According to DFT (r2SCAN), YFeC in Imma has a total magnetic moment per formula unit of 0.00 μB.
According to r2SCAN+rVV10, monoclinic Sr(OH)Cl·H2O in Cm, monoclinic has a total spin moment of 0.00 μB per formula unit.
At the r2SCAN+U level, monoclinic FrCo3O6 in C2/m, monoclinic shows a net magnetic moment of 0.00 μB per formula unit.
According to DFT (r2SCAN), tetragonal YbNiBN in P4/nmm, tetragonal (remark: the magnetic order is undecided) has a total spin moment of 0.00 μB/formula unit.
At the r2SCAN+rVV10 level, orthorhombic Y2Se3 in Pnma, orthorhombic shows a net magnetisation of 0.00 μB per formula unit.
According to DFT (LDA), V2Pt2S6TeSe in P1 (remark: another spin order may be lower) has a magnetic moment of 1.76 μB/formula unit.
At the DFT (r2SCAN) level, cubic MoNi6Al in Fm-3m, cubic shows a magnetic moment of 0.89 μB per formula unit.
At the DFT (r2SCAN) level, orthorhombic HfTaB4 in Cmcm, orthorhombic shows a magnetic moment of 0.00 μB per formula unit.
At the DFT (r2SCAN) level, Nb2Zn3Ga3 in Fmmm shows a net moment of 0.00 μB/formula unit.
At the DFT (r2SCAN) level, 3R β-CuSCN shows a magnetic moment of 0.00 μB per formula unit.
At the r2SCAN+rVV10 level, trigonal Ba2I2O3 in P-3m1, trigonal shows a net moment per formula unit of 0.00 μB.
At the hybrid DFT (HSE06) level, monoclinic Dy2MgGeO6 in P21/c, monoclinic (remark: 4f moments left out) shows a net magnetic moment of 0.00 μB per formula unit.